PBE run on HfNb2O8W in C2/m finished: conventional cell volume = 289.9 Å³, number of atoms in the cell = 24
HSE12s run on HfTiGe in I4/mmm finished: conventional cell volume (Z = 4) = 212.1 Å³
r²SCAN run on BCaH5 in P3m1 finished: conventional cell volume (Z = 1) = 61.53 Å³
HSE06 run on MgCd4Se5 in Cm finished: conventional cell volume = 568.8 Å³, number of formula units Z = 2
r2SCAN+rVV10 run on Bi3Br4LaO4 in Amm2 finished: conventional cell volume (Z = 2) = 505.0 Å³, volume per atom = 21.04 Å³
r²SCAN run on AlMg6O8 in Fm-3m finished: conventional cell volume (Z = 4) = 583.2 Å³, volume per atom = 9.720 Å³
EAM (force field) run on Al in I4/mmm finished: conventional cell volume = 32.78 Å³, number of atoms in the cell = 2
PBEsol run on A15 IrV3 finished: conventional cell volume = 105.7 Å³, number of formula units Z = 2, volume per atom = 13.21 Å³
r2SCAN+U run on Co2Na3O5 in P21/m finished: conventional cell volume = 195.4 Å³, number of atoms in the cell = 20
r2SCANh run on Cu16TaP15N32 in I-4 finished: conventional cell volume = 1244 Å³, number of formula units Z = 2
r2SCAN+rVV10 run on C3H7FeN2O2S in P-1 finished: conventional cell volume (Z = 2) = 336.0 Å³
PBEsol run on NbPt12Ta3 in Fmm2 finished: conventional cell volume = 983.7 Å³, number of formula units Z = 4
PBE+U run on CrO7Rb3Si2 in C2/c finished: conventional cell volume (52 atoms) = 948.0 Å³
r2SCAN+D4 run on CaBe2N2 in I4/mcm finished: conventional cell volume = 207.3 Å³, number of formula units Z = 4
MS2 run on D022 VAl3 in I4/mmm finished: conventional cell volume = 115.8 Å³, number of atoms in the cell = 8
r²SCAN run on MoNNb in P3m1 finished: conventional cell volume (Z = 1) = 38.91 Å³, volume per atom = 12.97 Å³
r2SCAN+U run on Mn7O8 in I4/mmm finished: conventional cell volume (30 atoms) = 334.8 Å³, volume per atom = 11.16 Å³
PBEsol run on Cs2VI5Br in I4mm (remark: doubtful: it relaxed to a cell whose proportions differ from the given one's by over 8%) finished: conventional cell volume (Z = 2) = 690.7 Å³
PET-MAD-S 1.6 (machine-learned potential) run on As2GeS4 in Pnma finished: conventional cell volume (Z = 4) = 672.7 Å³
PBEsol run on ordered NaGaSe1.5Te0.5 in C2 finished: conventional cell volume (16 atoms) = 441.9 Å³
r²SCAN run on NiAs-type CoSe finished: conventional cell volume (Z = 2) = 62.56 Å³, volume per atom = 15.64 Å³
PBEsol run on CaCuP in Amm2 (remark: doubtful: it relaxed to a cell whose proportions differ from the given one's by over 8%) finished: conventional cell volume (6 atoms) = 108.4 Å³
PBEsol run on Al4HfPd5 in P4/mmm finished: conventional cell volume = 147.2 Å³, number of formula units Z = 1
r²SCAN run on In2Ir2La in I4/mmm finished: conventional cell volume = 222.2 Å³, number of atoms in the cell = 10